Computed values

Formula; Space group; System; Theory; Result; experiment
TiAl3-type VPd3; -; -; PBEsol+DMFT; electronic specific heat coefficient Cel/T 15.712 mJ/(mol K²); -
VSnPtSe6; #8; -; PBEsol+DMFT; electronic specific heat coefficient Cel/T 47.664 mJ/(mol K²); -
Nb3V5; #65; -; DFT-r2SCAN; "convex hull distance ΔE_hull 86 meV atom⁻¹; cohesive energy 5.30 eV/atom; N(EF) 1.22 per eV per atom; γ_bare 23.04 mJ/(mol K²); density 7.31 g/cc"; -
beta-HfB2O5; -; -; r2SCAN, harmonic; "phonon entropy at 298 K calculated with r2SCAN 86.4 J/(mol K); highest q = 0 phonon frequency from the analytic part of the r2SCAN dynamical matrix 1153 cm-1; softest unstable phonon frequency calculated with the r2SCAN functional (negative, or 0 if there is none) 0 cm-1; lowest zone-center optical phonon frequency from r2SCAN (imaginary modes shown as negative) 114 cm-1; mean phonon wavenumber at the r²SCAN level 601 cm-1; DFT-r2SCAN zero point energy 111.7 meV atom⁻¹"; -
defect chalcopyrite ZnGa2Se4; I-4; -; DFT-r2SCAN; "heat capacity at 50 K and constant volume 57.4 J/(mol K); heat capacity at 100 K and constant volume 113.4 J/(mol K); heat capacity at 200 K and constant volume 154.0 J/(mol K); heat capacity at 298 K and constant volume 164.5 J/(mol K); heat capacity at 600 K and constant volume 172.2 J/(mol K); heat capacity at 1000 K and constant volume 173.6 J/(mol K)"; ZnGa2Se4 (phase not stated): heat capacity 166.6 J/(mol K) (300 K, smoothed values)
RhPt2Sn; #123; -; PBEsol+DMFT; electronic specific heat coefficient Cel/T 7.088 mJ/(mol K²); -
SnTi3Se6Te2; #156; external pressure of 4.5 GPa; PBEsol+DMFT; electronic specific heat coefficient Cel/T 10.93 mJ/(mol K²); -
HfZr2Fe9; R-3m; -; PBEsol+DMFT; electronic specific heat coefficient Cel/T 207.4 mJ/(mol K²); -